DFT results

tetragonal Ca2TiIr3Ge4 (P-4m2) by DFT-r2SCAN (remark: metallic, and in good metals electrons carry most of the heat) → bulk over shear modulus 4.07, longitudinal sound speed 4.33 km/s, transverse sound speed 1.86 km/s, mean sound speed 2.10 km/s, Debye temperature 237 K, minimum lattice thermal conductivity 0.64 W/(m K)